Computed values

formula & symmetry & method & ΔE$_{f}$ [eV atom⁻¹] \\
\hline
Ti2Ru5SiB2 & P4/mbm & r2SCAN & -0.74 \\